Computed values

When Zr₃TaV₈ (No. 160) is calculated with r2SCAN, the ΔH_f is 0.04 eV atom⁻¹.